First-principles data

LuDyO3 (Ia-3), random alloy by HSE06 (remark: 4f levels left out) -> calculated band-gap bowing 0.12 eV
Cu₁.₅Ag₁.₅AsS₄ (Pmn2₁, #31), chemically disordered alloy by HSE06 -> calculated band-gap bowing 0.50 eV